Computed values

FeCo (space group Fd-3m) was studied in PBEsol, where its current-weighted MFP at 300 K equals 50 nm and its transport spin polarization P (majority minus minority) equals 90 %.